{"compound": "NbCuO₃", "space_group": "P2₁/c, No. 14", "system": "hydrogen in an interstitial position, under the most favorable growth conditions for the defect", "method": "r2SCAN with HSE06 band edges", "formation energy with Fermi level at valence band top (charge +1) [eV]": -0.14, "formation energy with Fermi level at valence band top (charge 0) [eV]": 1.67, "formation energy with Fermi level at valence band top (charge -1) [eV]": 4.12}
{"compound": "PbUO₈Se₂", "space_group": "Pmc2₁, No. 26", "system": "lead interstitial, under the most favorable growth conditions for the defect", "method": "r2SCAN with HSE06 band edges", "remark": "further charges may be stable", "formation energy with Fermi level at valence band top (charge +2) [eV]": -2.54}
{"compound": "praseodymium oxide bromide", "space_group": "P4/nmm, No. 129", "system": "oxygen antisite on the bromine site, under the most favorable growth conditions for the defect", "method": "r2SCAN+rVV10 with HSE06 band edges", "formation energy with Fermi level at valence band top (charge 0) [eV]": 1.93, "formation energy with Fermi level at valence band top (charge -1) [eV]": 4.00}
{"compound": "MgHg3Se4", "space_group": "P-43m", "system": "Ni on Mg's site, in the growth that favours it most", "method": "r2SCAN+rVV10 with HSE06 band edges", "formation energy with Fermi level at valence band top (charge +3) [eV]": 0.96, "formation energy with Fermi level at valence band top (charge +2) [eV]": 0.49, "formation energy with Fermi level at valence band top (charge +1) [eV]": 0.28, "formation energy with Fermi level at valence band top (charge 0) [eV]": 0.50, "formation energy with Fermi level at valence band top (charge -1) [eV]": 1.70}